[r²SCAN] AlCa₂O₆Sb (space group P2₁/c), absolute temperature 300 K: phonon thermal conductivity (κ_ph) = 7.9 W m-1 K-1, lattice thermal conductivity without isotope scattering = 8.0 W m-1 K-1, κ_lat (grain size 100 nm) = 5.3 W m-1 K-1, thermal diffusivity α (lattice only) = 2.8 mm²/s, volumetric specific heat at constant volume = 2.83 MJ/(m³ K), heat-capacity-weighted mean anharmonic linewidth relative to frequency (%) = 1.6
[PET-OMAD-S (machine-learned potential)] Bi₂SnZn (space group I-42d): Hill-averaged shear modulus G_H = 14.25 GPa, VRH Young's modulus = 38.12 GPa, elastic tensor component C11 = 49.87 GPa, elastic tensor component C12 = 32.98 GPa, elastic tensor component C13 = 33.69 GPa, elastic tensor component C33 = 52.87 GPa
[HSE06+SOC] In₂O₆SnZn (space group R3), n-type conduction: Seebeck coefficient α for a doping density of 1e+18/cm³ at room temperature = -301 μV K⁻¹, Seebeck coefficient α for a doping density of 1e+19/cm³ at room temperature = -126 μV K⁻¹, Seebeck coefficient α for a doping density of 1e+20/cm³ at room temperature = -32 μV K⁻¹
[r2SCAN+U] Ba₂Cu₅F₁₄ (space group C2/c): electric field gradient (EFG) V_zz at barium nuclei = 3.76 ×10²¹ V/m², asymmetry parameter of the electric field gradient at Ba = 0.91, size of the Ba NMR quadrupolar coupling C_Q = 21.4 MHz, Ba NQR frequency ν_NQR (highest line) = 12.1 MHz
[r2SCAN+rVV10 with HSE06 band edges] K₂PdCl₄ (100)/CuInSe₂ (101): barrier height for holes going from K₂PdCl₄ to CuInSe₂ = -0.617 eV, barrier height for electrons going from CuInSe₂ to K₂PdCl₄ = 1.69 eV
[HSE06] Na2TaNbO4 (space group P-6m2), temperature: 300: HSE06-BTE average κ_lat at room temperature with no isotope scattering = 33.62 W m-1 K-1, four-phonon scattering fraction for heat-carrying phonons at room temperature (BTE, HSE06) = 7.3 %, Λ_50 at room temperature (phonon BTE, HSE06) = 54.9 nm
[r²SCAN] B2 RhZn: modulus of rigidity (G) = 84 GPa, modulus of elasticity = 221 GPa
[r²SCAN] N₄ScTi₅ (space group C2/m), (100) surface plane: γ_surf = 1.70 J/m2
[LDA] CsHgBiBr3Cl3 (space group P1), on the lattice of RbHgBiBr3Cl3: computed energy band gap = 2.52 eV
[HSE06+SOC] Ga₂O₅Ti (space group P2₁), hole-type charge carriers: maximum S²σ/τ at room temperature = 5.6 ×10¹⁰ W/(m K² s), maximum S²σ/τ at 600 K = 12 ×10¹⁰ W/(m K² s)
[HSE06+D3] CdPbRb₂ (space group Cmcm): volume = 39.6 Å3/atom
[r2SCAN+SOC] AgVOF4 (space group P21/c), electrons (remark: The undoped crystal's own electrons and holes change the coefficient by 10 μV/K or more up to 10¹⁸ per cm³ at 900 K, and the second set's often at heavier doping and lower temperature too. Those values hang on the gap, and on giving electrons and holes the same relaxation time. r2SCAN usually makes a gap too narrow. HSE06 gives these bands a gap of 3.22 eV; The electrons are so heavy that they may hop rather than move in bands, which the calculation assumes): maximum S²σ/τ at room temperature = 2.7 ×10¹⁰ W/(m K² s), maximum S²σ/τ at 600 K = 1.7 ×10¹⁰ W/(m K² s), maximum S²σ/τ at 900 K = 1.2 ×10¹⁰ W/(m K² s)
[r2SCAN+U] O₇P₂RbV (space group P2₁/c): B_0 = 61 GPa
[r²SCAN] BaCaGe₂Ni₃ (space group Pmma), (102) surface plane, NM calculation: γ_surf = 0.98 J/m2
[optB88-vdW] D022 Al₃Nb, (110)-plane biaxial strain: -1.6%: lowest optical phonon frequency at Γ (imaginary shown as negative) = 164.4 1/cm
[r²SCAN] Mg₆O₈Si (space group Fm-3m): energy above the convex hull = 45 meV atom⁻¹, cohesive energy per atom = 5.49 eV/atom, calculated density = 3.50 g/cm^3